Calculated properties

CaCuIn₄ (Cmcm, orthorhombic); r2SCAN; mean Bader charge (Ca) 1.36 e; mean Bader charge (Cu) -0.54 e; mean Bader charge (In) -0.21 e
Zr₂NbPt (Ama2, orthorhombic); r2SCAN; unscreened plasma energy of free electrons 4.00 eV; least unscreened plasma energy over polarisations 3.79 eV; lowest plasmon 13.34 eV; plasmonic quality −ε1/ε2 at 633 nm 0.41; sunlight absorbed by an opaque piece 33 %; daylight through a 10 nm film 15 %
KNp₆O₁₈ (P1, triclinic); r²SCAN+U; volume 18 Å³ per atom
Zr₁₈Co₅Sn₄ (Pm, monoclinic); r2SCAN; mean Bader charge (Zr) 0.95 e; mean Bader charge (Co) -2.12 e; mean Bader charge (Sn) -1.62 e
Sc5CuAl4 (P4/mmm); r2SCAN; states at the Fermi level 0.53 per eV per atom
Dy₃FeGaSe₇ (P6₃, hexagonal); r2SCAN; mean spins with what they induce (Fe) 3.88 μB
15R-ZnS, -1.5% uniaxial strain along [1-100]; PBEsol; lowest optical phonon at the zone centre (negative if imaginary) 47.48 cm⁻¹; mean electronic relative permittivity 6.043; long-wavelength refractive index (mean over directions) 2.458 [experimental value: unstrained ZnS (cubic): refractive index 2.368 (wavelength not clearly stated); unstrained ZnS (phase not stated): electronic permittivity 5.14 (298 K)]
Ca₂In (Pnma, orthorhombic), neutral In monovacancy, In-rich; r2SCAN; unrelaxed formation energy 1.85 eV
Fm-3m SrF2(110) on I-42d CuInSe2(110); r²SCAN+rVV10; work of separation 0.621 J/m²; shortest distance across 2.15 Å; interface dipole -1.53 eV
In3ICl2 (I4/mmm); r²SCAN+rVV10; energy above hull 116 meV/atom; cohesive energy 2.73 eV/atom; density 4.31 g/cm³; formation energy with spin-orbit coupling -0.720 eV/atom
Ir2InPb (P4/mmm), on the lattice of Ir2InGa; r2SCAN; lowest optical phonon at the zone centre (negative if imaginary) 99.13 cm⁻¹
Hf₂TiSnTe₅S₃ (Pm, monoclinic); r²SCAN+D3(BJ); density 6.301 g/cm³; mean distance to the nearest neighbour 2.637 Å; lattice constant a 9.044 Å; lattice constant b 3.769 Å; lattice constant c 9.725 Å; β of the conventional cell 90.04 °